Calculated properties

ScCrZn<sub>4</sub> (F-43m) was studied in r2SCAN, where its electrons per atom (filled shells, Sc 3d) equals 2.2, its band centre from the Fermi level (filled shells, Sc 3d) equals -2.15 eV, its electrons per atom (filled shells, Cr 3d) equals 5.2, its band centre from the Fermi level (filled shells, Cr 3d) equals -2.25 eV, its electrons per atom (filled shells, Zn 3d) equals 10 and its band centre from the Fermi level (filled shells, Zn 3d) equals -7.94 eV. Within r2SCAN+U, YNiF<sub>5</sub> (C2/c) is found to have a bulk over shear modulus of 2.57, a longitudinal sound speed of 6.14 km/s, a transverse sound speed of 3.11 km/s, a mean sound speed of 3.49 km/s, a Debye temperature of 428 K and a minimum lattice thermal conductivity of 1.2 W/(m K). Within HSE06, CsSrCaO<sub>6</sub>Cl (R3) is found to have a volume of 15.3 Å³/atom. Antisite Ta on the Ga sublattice (Ta<sub>Ga</sub>) in Sr<sub>2</sub>GaTaO<sub>6</sub> (I4/m) was studied in r2SCAN with HSE06 band edges (remark: further charges may be stable), where its emission width at 300 K (hole capture at charge +1) equals 0.65 eV. Y2O2Se (P-3m1) was studied in r2SCAN, where its bulk modulus equals 118 GPa. Within HSE06, diffusion of As-site P via As vacancies in GaAs (q=+1) is found to have a migration barrier (in all three dimensions) of 2.56 eV and a top of the highest hop in which the guest moves of 2.56 eV. Within r2SCAN, Mg3Au2Zn4 (C2/m) is found to have a width of hyperbolic range of 0.00 eV and a mean interband ε2 from 800 to 2500 nm of 38. Within r2SCAN with HSE06 band edges, Mn on Ga's site in Ga4AsP3 (P-43m) is found to have a zero phonon line (electron capture at charge 0) of 1.57 eV, a relaxation energy (electron capture at charge 0) of 0.17 eV, a mean phonon energy (electron capture at charge 0) of 30 meV and an emission peak if radiative (electron capture at charge 0) of 1.39 eV. Within r2SCAN+rVV10, P-4m2 InGaP2(100) [zincblende (110)] on I-42d CuGaSe2(110) is found to have a work of separation of 1.49 J/m², a shortest distance across of 2.21 Å and an interface dipole of 0.07 eV. rutile VO<sub>2</sub> was studied in r2SCAN+U, where its energy above hull equals 9 meV/atom and its density equals 4.64 g/cm³. Experimentally, it has a density of 4.65 g/cm³ (tetragonal, theoretical density). Antisite Na on the Mg sublattice (Na<sub>Mg</sub>) in Na<sub>14</sub>Mg<sub>2</sub>Te<sub>9</sub> (P-3) was studied in r2SCAN+rVV10 with HSE06 band edges (remark: further charges may be stable), where its unpaired electrons (charge 0) equals 1 and its unpaired electrons (charge -1) equals 0.00. ZrTi2AgN (P4/mmm, tetragonal) was studied in r2SCAN, where its largest spin moment within a sphere equals 0.35 μB. Cr<sub>3</sub>Au<sub>2</sub>Si<sub>6</sub> (Immm) was studied in r2SCAN, where its density equals 8.41 g/cm³, its cohesive energy equals 4.29 eV/atom and its states at Fermi level equals 0.162 per eV per atom. Within HSE06, Ru2CuAl (P4/mmm) (remark: doubtful: it includes the strain energy of another functional's geometry) is found to have an energy of formation of -0.16 eV/atom. As replacing Te (As<sub>Te</sub>) in Bi<sub>3</sub>SbTe<sub>6</sub> (R-3m) (6c site (0, 0, 0.21)) was studied in HSE06, where its transition level above valence band (0/-1) equals 0.00 eV. Within r2SCAN+rVV10, C<sub>15</sub>H<sub>9</sub>I<sub>2</sub>N (P-1) is found to have an electrons per atom (filled shells, C 2p) of 2.8, a band centre from the valence band top (filled shells, C 2p) of -4.63 eV, an electrons per atom (filled shells, H 1s) of 0.7, a band centre from the valence band top (filled shells, H 1s) of -5.60 eV, an electrons per atom (filled shells, N 2p) of 3.5 and a band centre from the valence band top (filled shells, N 2p) of -3.84 eV. Within r2SCAN+rVV10, C10H6N2S3 (P21) is found to have an electron density of states mass of 5.7 m_e, an effective density of conduction states at 300 K of 3.4e+20 per cm³, a distance to the next conduction band of 0.00 eV, a hole mass of 4.0 m_e, a hole density of states mass of 6.9 m_e and an effective density of valence states at 300 K of 4.5e+20 per cm³. La<sub>3</sub>ZrIn<sub>12</sub> (P4/mmm) was studied in r2SCAN, where its interband ε2 (3 eV) equals 9.6 and its interband ε2 (5 eV) equals 8.8. C<sub>14</sub>H<sub>32</sub>N<sub>2</sub>O<sub>8</sub>P<sub>2</sub> (P-1) was studied in r2SCAN+rVV10, where its shear modulus equals 5.9 GPa, its Young's modulus equals 15.3 GPa, its Poisson ratio equals 0.28, its density equals 1.38 g/cm³, its hydrostatic bulk modulus equals 11.3 GPa and its universal anisotropy index equals 1.0. Within r2SCAN+rVV10, C<sub>14</sub>H<sub>18</sub>BrNOS (P2<sub>1</sub>) is found to have a mean Bader basin volume (C) of 10.1 Å³, a mean Bader basin volume (H) of 6.5 Å³, a mean Bader basin volume (O) of 16.5 Å³, a mean Bader basin volume (N) of 13.8 Å³, a mean Bader basin volume (S) of 26.2 Å³ and a mean Bader basin volume (Br) of 37.3 Å³. Within PBEsol+D3(BJ), C<sub>32</sub>H<sub>30</sub>O<sub>8</sub>S<sub>2</sub> (P-1) (under 1 GPa) is found to have a hole mass (harmonic mean over directions) of 5.253 m_e. RbMnGeBr<sub>5</sub> (C2/c) was studied in HSE06, where its calculated least direct gap equals 3.33 eV. Within r2SCAN with HSE06 band edges, antisite Sr on the Zr sublattice (Sr<sub>Zr</sub>) in Sr<sub>2</sub>Zr<sub>7</sub>O<sub>16</sub> (R-3) (18f position, fractional coordinates 0.0, 0.37, 0.89, synthesis conditions most favouring the defect) (remark: further charges may be stable) is found to have a formation energy with Fermi level at valence band top (charge 0) of 5.30 eV, a formation energy with Fermi level at valence band top (charge -1) of 5.31 eV and a formation energy with Fermi level at valence band top (charge -2) of 6.52 eV. Ag<sub>2</sub>NbSbO<sub>6</sub> (C2/m) was studied in r2SCAN, where its density equals 6.16 g/cm³ and its cohesive energy equals 4.78 eV/atom. SrCu<sub>2</sub>GaF<sub>8</sub> (P-1) was studied in r2SCAN, where its volume equals 13.3 Å³/atom. Within r2SCAN, Zr on Si's site in beta-Si3N4 (P63/m) is found to have a transition level above valence band (0/-1) of 3.85 eV. Within r2SCAN+rVV10, Ba<sub>2</sub>NiSbN (P4/mmm) is found to have a field gradient Vzz (Ba) of 20.0 ×10²¹ V/m², a field gradient's asymmetry (Ba) of 0.04, a quadrupole coupling size (Ba) of 114 MHz, a highest NQR line (Ba) of 57.2 MHz, a field gradient Vzz (Ni) of -1.55 ×10²¹ V/m² and a field gradient's asymmetry (Ni) of 0.00. Hf<sub>2</sub>GaC (R-3m) (under uniaxial strain of -1.5% in the [11-20] direction) was studied in LDA, where its density of states within about 0.2 eV of the Fermi level equals 0.290 states/eV per atom and its mean Fermi velocity equals 6.115 10⁵ m/s. Within r2SCAN+rVV10, ZnSb<sub>2</sub>F<sub>12</sub> (P-1) is found to have a bulk modulus of 29 GPa. Within PBEsol, CaSb2SnO6 (R3) is found to have a lowest optical phonon at the zone centre (negative if imaginary) of 66.14 cm⁻¹, a mean electronic relative permittivity of 4.484, a long-wavelength refractive index (mean over directions) of 2.117 and a birefringence (extraordinary less ordinary index) of -0.078. Within MACE-MPA-0 (machine-learned potential), Pd<sub>2</sub>In<sub>3</sub> (P-3m1) (under uniaxial strain of -2.4% in the [0001] direction) is found to have a lowest optical phonon at the zone centre (negative if imaginary) of 77.93 cm⁻¹. Within r2SCAN, Mg<sub>3</sub>Ag<sub>2</sub>In (P4/mmm) is found to have a field gradient Vzz (Ag) of 1.68 ×10²¹ V/m², a field gradient's asymmetry (Ag) of 0.00, a field gradient Vzz (In) of -1.73 ×10²¹ V/m², a field gradient's asymmetry (In) of 0.00, a quadrupole coupling size (In) of 32.2 MHz and a highest NQR line (In) of 5.37 MHz.